{"formula": "Ba2PdZn2", "sg": "C2/m", "xc": "r²SCAN", "permittivity at 633 nm (ε1)": -9.1, "permittivity at 633 nm (ε2)": 11}
{"formula": "MgNi2Cu", "sg": "I4/mmm", "xc": "r²SCAN", "mean Bader basin volume (Mg) [Å³]": 4.9, "mean Bader basin volume (Ni) [Å³]": 14.7, "mean Bader basin volume (Cu) [Å³]": 13.8}
{"formula": "MgIrCuGa", "sg": "No. 216", "xc": "r²SCAN", "colour CIELAB (L*)": 78, "colour CIELAB (a*)": 6, "colour CIELAB (b*)": 12, "colour CIELAB (C*)": 14}
{"formula": "CaPdPtGa2", "sg": "No. 119", "case": "at the lattice parameters of CaPdCuGa2", "xc": "optB88-vdW", "density of states within about 0.2 eV of the Fermi level [states/eV per atom]": 0.500}
{"formula": "BaMn2O4", "sg": "No. 14", "xc": "r2SCAN+U", "formation energy [eV per atom]": -2.4}
{"formula": "CaTa3S6", "sg": "No. 193", "xc": "HSE06", "calculated band gap with spin-orbit coupling [eV]": 0.00}
{"formula": "Ti6Rh7Al16", "sg": "Fm-3m", "xc": "MS1", "remark": "doubtful: it includes the strain energy of another functional's geometry", "formation energy [eV per atom]": -0.8}
{"formula": "AuHfN", "sg": "No. 139", "xc": "r²SCAN", "plasma frequency [eV]": 4.34, "rms Fermi velocity [×10⁵ m/s]": 7.43, "resistivity times mean free path [×10⁻¹⁶ Ω m²]": 23.3, "lowest plasma frequency [eV]": 2.19, "highest plasma frequency [eV]": 5.09, "resistivity times mean free path along best axis [×10⁻¹⁶ Ω m²]": 18.9}